DFT results

formula; space group; theory; remark; result
Mn4KAsSe3; C2/m; r2SCAN+rVV10; -; net moment 0.00 μB/formula unit
VMg3S4; P-6m2; r2SCAN+rVV10; -; magnetic moment 0.00 μB/formula unit
ReTi2Si; Fm-3m; DFT (r2SCAN); -; net magnetisation 0.00 μB per formula unit
TiP2O7; P21/c; r2SCAN+rVV10; -; magnetic moment 0.00 μB per formula unit
MnN2O2; P2_1/m; r2SCAN+rVV10; -; net magnetic moment 0.00 μB per formula unit
Cr3Fe5; Cmmm; DFT (r2SCAN); "doubtful; another spin order may be lower"; magnetic moment per formula unit 6.16 μB
CoNb3N; Cmcm; DFT (r2SCAN); -; total spin moment 0.00 μB/formula unit
MnKH3; Pm-3m; DFT (LDA); other calculations of this phase find no net moment; net magnetic moment 3.89 μB per formula unit
TcK2Cl6; Fm-3m; r2SCAN+rVV10; -; net moment 0.00 μB/formula unit
Ru2Ge3; I4/mmm; DFT-PBEsol; another spin order may be lower; total spin moment 0.85 μB/formula unit
EuH6S4O16; P-1; r2SCAN+rVV10; -; total magnetic moment 7.00 μB/formula unit
TaHS2; P6_3/mmc; r2SCAN+D3; -; net moment 0.00 μB/formula unit
Mo2VSn2Te10; P-3m1; TM; another spin order may be lower; net moment 1.59 μB/formula unit
Fe6HfSi6; P6/mmm; DFT (r2SCAN); -; magnetic moment 0.00 μB per formula unit
NiCoFe; Pnma; vdW-DF-cx; another spin order may be lower; magnetic moment 4.58 μB/formula unit
Al9Nb3Ti4; P4/mmm; DFT (r2SCAN); -; total magnetic moment per formula unit 0.00 Bohr magnetons
delafossite CoAgO2; R-3m; r2SCAN+U; -; magnetic moment per formula unit 0.00 μB
Ga2AuRh4Fe; P4/mmm; DFT (r2SCAN); another spin order may be lower; magnetic moment 4.71 μB/formula unit
CoPdNi2; P4/mmm; DFT (r2SCAN); -; total magnetic moment per formula unit 3.97 Bohr magnetons
CuMg2AlTe4; Pc; r2SCAN+rVV10; -; total spin moment 0.00 μB per formula unit
Ni2Zr3Sc3; Cm; DFT (r2SCAN); the magnetic order is undecided; total spin moment per formula unit 0.39 μB
Y2MoO6; C2/c; DFT (r2SCAN); -; total spin moment 0.00 μB per formula unit
GaFe7N2; Fm-3m; DFT (r2SCAN); -; total spin moment per formula unit 17.5 μB
Li2AgAs; P63/mmc; r2SCAN+rVV10; -; magnetic moment 0.00 μB/formula unit